Calculated properties

r²SCAN+rVV10 gives C8H13NO5S [Cmc2_1] a field gradient Vzz (N) of -10.6 ×10²¹ V/m², a field gradient's asymmetry (N) of 0.29, a quadrupole coupling size (N) of 5.23 MHz, a highest NQR line (N) of 4.30 MHz, a field gradient Vzz (S) of -18.9 ×10²¹ V/m² and a field gradient's asymmetry (S) of 0.29.
r²SCAN+rVV10 gives BiLa4SnTe2 [P2/m] a field gradient Vzz (Sn) of 1.73 ×10²¹ V/m², a field gradient's asymmetry (Sn) of 0.18, a field gradient Vzz (Bi) of 5.01 ×10²¹ V/m², a field gradient's asymmetry (Bi) of 0.52, a quadrupole coupling size (Bi) of 51.1 MHz and a highest NQR line (Bi) of 8.33 MHz.
DFT-r2SCAN predicts that CaCu4Ge2 [R-3m] has a field gradient Vzz (Ca) of -0.61 ×10²¹ V/m², a field gradient's asymmetry (Ca) of 0.00, a quadrupole coupling size (Ca) of 0.603 MHz, a highest NQR line (Ca) of 0.129 MHz, a field gradient Vzz (Ge) of -5.22 ×10²¹ V/m² and a field gradient's asymmetry (Ge) of 0.00.
r²SCAN+rVV10 gives F9RbTe2 [P-1] a field gradient Vzz (Rb) of 2.68 ×10²¹ V/m², a field gradient's asymmetry (Rb) of 0.86, a quadrupole coupling size (Rb) of 8.64 MHz and a highest NQR line (Rb) of 4.82 MHz.
r²SCAN+rVV10 predicts that BrH6N2Na [C2/c] has a field gradient Vzz (Na) of 0.88 ×10²¹ V/m², a field gradient's asymmetry (Na) of 0.49, a quadrupole coupling size (Na) of 2.22 MHz, a highest NQR line (Na) of 1.15 MHz, a field gradient Vzz (N) of -7.57 ×10²¹ V/m² and a field gradient's asymmetry (N) of 0.05.
DFT-r2SCAN gives CaNi2P4 [Fddd] a field gradient Vzz (Ca) of 1.57 ×10²¹ V/m², a field gradient's asymmetry (Ca) of 0.78, a quadrupole coupling size (Ca) of 1.55 MHz, a highest NQR line (Ca) of 0.310 MHz, a field gradient Vzz (Ni) of -1.93 ×10²¹ V/m² and a field gradient's asymmetry (Ni) of 0.52.
DFT-r2SCAN gives Al3Hf2NiRh2Ti [Amm2] a field gradient Vzz (Rh) of 16.5 ×10²¹ V/m² and a field gradient's asymmetry (Rh) of 0.14.
r²SCAN+U gives Am2O4Ti [I4/mmm] a field gradient Vzz (Ti) of 1.66 ×10²¹ V/m², a field gradient's asymmetry (Ti) of 0.00, a quadrupole coupling size (Ti) of 9.93 MHz and a highest NQR line (Ti) of 2.13 MHz.
r²SCAN+rVV10 predicts that Au5Sb2Sn2 [C2/m] has a field gradient Vzz (Sn) of -12.9 ×10²¹ V/m², a field gradient's asymmetry (Sn) of 0.80, a field gradient Vzz (Sb) of 11.8 ×10²¹ V/m², a field gradient's asymmetry (Sb) of 0.42, a quadrupole coupling size (Sb) of 155 MHz and a highest NQR line (Sb) of 45.1 MHz.
DFT-r2SCAN predicts that Hf4Zn [I4/mmm] has a field gradient Vzz (Zn) of -1.29 ×10²¹ V/m², a field gradient's asymmetry (Zn) of 0.00, a quadrupole coupling size (Zn) of 3.80 MHz and a highest NQR line (Zn) of 1.14 MHz.
r²SCAN+U gives CoPO4 [Pnma] a field gradient Vzz (Co) of 11.6 ×10²¹ V/m², a field gradient's asymmetry (Co) of 0.17, a quadrupole coupling size (Co) of 118 MHz, a highest NQR line (Co) of 25.2 MHz, a field gradient Vzz (P) of -0.90 ×10²¹ V/m² and a field gradient's asymmetry (P) of 0.36.
r²SCAN+rVV10 predicts that Rb2Sn2Te3 [C2/c] has a field gradient Vzz (Rb) of 2.25 ×10²¹ V/m², a field gradient's asymmetry (Rb) of 0.34, a quadrupole coupling size (Rb) of 7.26 MHz, a highest NQR line (Rb) of 3.70 MHz, a field gradient Vzz (Sn) of -11.4 ×10²¹ V/m² and a field gradient's asymmetry (Sn) of 0.28.
DFT-r2SCAN predicts that Ir2NiRu [Pmmm] has a field gradient Vzz (Ni) of 2.68 ×10²¹ V/m², a field gradient's asymmetry (Ni) of 0.71, a quadrupole coupling size (Ni) of 10.5 MHz and a highest NQR line (Ni) of 5.68 MHz.
DFT-r2SCAN predicts that Ti3BiN [Cmcm] has a field gradient Vzz (Bi) of 50.6 ×10²¹ V/m², a field gradient's asymmetry (Bi) of 0.13, a quadrupole coupling size (Bi) of 516 MHz, a highest NQR line (Bi) of 85.9 MHz, a field gradient Vzz (N) of -1.30 ×10²¹ V/m² and a field gradient's asymmetry (N) of 0.10.
DFT-r2SCAN predicts that CaSiF6·2H2O [P2_1/c] has a field gradient Vzz (Ca) of -1.24 ×10²¹ V/m², a field gradient's asymmetry (Ca) of 0.73, a quadrupole coupling size (Ca) of 1.22 MHz, a highest NQR line (Ca) of 0.247 MHz, a field gradient Vzz (Si) of 0.43 ×10²¹ V/m² and a field gradient's asymmetry (Si) of 0.57.
r²SCAN+U predicts that AcO6PuRb2 [Fm-3m] has a field gradient Vzz (Rb) of 0.00 ×10²¹ V/m², a field gradient Vzz (Ac) of -0.046 ×10²¹ V/m², a field gradient's asymmetry (Ac) of 0.00, a field gradient Vzz (Pu) of 0.00 ×10²¹ V/m², a field gradient Vzz (O) of 4.84 ×10²¹ V/m² and a field gradient's asymmetry (O) of 0.00.
DFT-r2SCAN gives Hf3Sn [Pm-3m] a field gradient Vzz (Hf) of -25.7 ×10²¹ V/m², a field gradient's asymmetry (Hf) of 0.00, a quadrupole coupling size (Hf) of 2094 MHz, a highest NQR line (Hf) of 449 MHz and a field gradient Vzz (Sn) of 0.00 ×10²¹ V/m².
r²SCAN+rVV10 gives CuAu3Te2 [R-3m] a field gradient Vzz (Cu) of -2.22 ×10²¹ V/m², a field gradient's asymmetry (Cu) of 0.00, a quadrupole coupling size (Cu) of 11.8 MHz, a highest NQR line (Cu) of 5.90 MHz, a field gradient Vzz (Te) of -0.29 ×10²¹ V/m² and a field gradient's asymmetry (Te) of 0.00.
r²SCAN+rVV10 gives Ca2CoSi [Fmm2] a field gradient Vzz (Ca) of -0.45 ×10²¹ V/m², a field gradient's asymmetry (Ca) of 0.38, a quadrupole coupling size (Ca) of 0.445 MHz, a highest NQR line (Ca) of 0.094 MHz, a field gradient Vzz (Co) of 2.76 ×10²¹ V/m² and a field gradient's asymmetry (Co) of 0.53.
r²SCAN+rVV10 gives CdC4O4·2H2O [P2_1/c] a field gradient Vzz (Cd) of 7.72 ×10²¹ V/m² and a field gradient's asymmetry (Cd) of 0.28.
r²SCAN+U gives Ca2MgCr2O8·2H2O [P-1] a field gradient Vzz (Ca) of -2.34 ×10²¹ V/m², a field gradient's asymmetry (Ca) of 0.85, a quadrupole coupling size (Ca) of 2.31 MHz, a highest NQR line (Ca) of 0.457 MHz, a field gradient Vzz (Mg) of -1.06 ×10²¹ V/m² and a field gradient's asymmetry (Mg) of 0.38.
DFT-r2SCAN predicts that CaZnSi [Pnma] has a field gradient Vzz (Ca) of 0.72 ×10²¹ V/m², a field gradient's asymmetry (Ca) of 0.45, a quadrupole coupling size (Ca) of 0.706 MHz, a highest NQR line (Ca) of 0.148 MHz, a field gradient Vzz (Zn) of 4.70 ×10²¹ V/m² and a field gradient's asymmetry (Zn) of 0.00.
DFT-r2SCAN gives ordered Hf0.5Zr0.5CuGa [P-6m2] a field gradient Vzz (Ga) of 8.67 ×10²¹ V/m², a field gradient's asymmetry (Ga) of 0.00, a quadrupole coupling size (Ga) of 35.8 MHz and a highest NQR line (Ga) of 17.9 MHz.
DFT-r2SCAN gives MnFeRu2 [Imm2] a field gradient Vzz (Mn) of -0.38 ×10²¹ V/m², a field gradient's asymmetry (Mn) of 0.74, a quadrupole coupling size (Mn) of 3.02 MHz, a highest NQR line (Mn) of 0.833 MHz, a field gradient Vzz (Fe) of 1.72 ×10²¹ V/m² and a field gradient's asymmetry (Fe) of 0.74.
DFT-r2SCAN predicts that BaSr2PbO5 [Immm] has a field gradient Vzz (Ba) of 11.7 ×10²¹ V/m², a field gradient's asymmetry (Ba) of 0.24, a quadrupole coupling size (Ba) of 66.7 MHz, a highest NQR line (Ba) of 33.7 MHz, a field gradient Vzz (Sr) of -7.07 ×10²¹ V/m² and a field gradient's asymmetry (Sr) of 0.71.
r²SCAN+U+rVV10 predicts that CuFeI4 [I-4] has a field gradient Vzz (Cu) of -0.90 ×10²¹ V/m², a field gradient's asymmetry (Cu) of 0.00, a quadrupole coupling size (Cu) of 4.79 MHz, a highest NQR line (Cu) of 2.40 MHz, a field gradient Vzz (Fe) of 1.86 ×10²¹ V/m² and a field gradient's asymmetry (Fe) of 0.00.
DFT-r2SCAN predicts that AsSeY [P4/nmm] has a field gradient Vzz (Se) of -3.89 ×10²¹ V/m² and a field gradient's asymmetry (Se) of 0.00.
DFT-r2SCAN predicts that ordered LaPt2Sb1.5As0.5 [P-4m2] has a field gradient Vzz (La) of -2.07 ×10²¹ V/m², a field gradient's asymmetry (La) of 0.53, a quadrupole coupling size (La) of 10.3 MHz, a highest NQR line (La) of 2.15 MHz, a field gradient Vzz (As) of -7.47 ×10²¹ V/m² and a field gradient's asymmetry (As) of 0.00.
r²SCAN+rVV10 predicts that Ca6P2Pt [P-62m] has a field gradient Vzz (P) of 1.40 ×10²¹ V/m² and a field gradient's asymmetry (P) of 0.00.
DFT-r2SCAN gives CGa2Mn6N [Fm-3m] a field gradient Vzz (Mn) of -9.13 ×10²¹ V/m², a field gradient's asymmetry (Mn) of 0.18, a quadrupole coupling size (Mn) of 72.9 MHz, a highest NQR line (Mn) of 21.7 MHz, a field gradient Vzz (Ga) of 1.96 ×10²¹ V/m² and a field gradient's asymmetry (Ga) of 0.00.
DFT-r2SCAN gives Ti8MnCu3 [P4/mmm] a field gradient Vzz (Mn) of -0.06 ×10²¹ V/m², a field gradient's asymmetry (Mn) of 0.00, a quadrupole coupling size (Mn) of 0.490 MHz and a highest NQR line (Mn) of 0.147 MHz.
DFT-r2SCAN predicts that AgSnZr2 [P4/mmm] has a field gradient Vzz (Sn) of -10.6 ×10²¹ V/m² and a field gradient's asymmetry (Sn) of 0.00.